crystal & space group & theory & result \\
\hline
Ga2SeSTe & Cc & r2SCAN meta-GGA & cell volume V 551.4 Å³; number of atoms in the cell 20; volume per atom 27.57 Å³ \\
ZrHfGe$_{2}$O$_{8}$ & I$\bar{4}$m2 & MACE-MPA-0 (machine-learned potential) & volume of the unit cell 288.9 Å³; number of formula units Z 2; volume per atom 12.04 Å³ \\
ordered Hf$_{0.5}$Zr$_{0.5}$Cl$_{4}$ & P2 & rev-vdW-DF2 & unit cell volume 269.2 Å³; number of atoms in the cell 10; volume per atom 26.92 Å³ \\
Hf$_{3}$Si$_{4}$Ge$_{7}$ & Cm & DFT (PBE) & volume of the conventional unit cell (28 atoms) 547.0 Å³ \\
C$_{18}$H$_{12}$Br$_{4}$ & P$\bar{1}$ & rev-vdW-DF2 & volume of the conventional unit cell (Z = 1) 435.4 Å³ \\
Eu$_{2}$H$_{3}$Cl & P$\bar{3}$m1 & HSE06 hybrid DFT & conventional cell volume 96.35 Å³; number of atoms in the cell 6; volume per atom 16.06 Å³ \\
ordered In$_{0.25}$Ga$_{0.625}$Al$_{0.125}$N & P3m1 & DFT (PBE) & unit cell volume 202.5 Å³; number of atoms in the cell 16 \\
IrWO$_{4}$ & Pmmm & DFT (PBE) & volume of the unit cell (Z = 2) 136.1 Å³ \\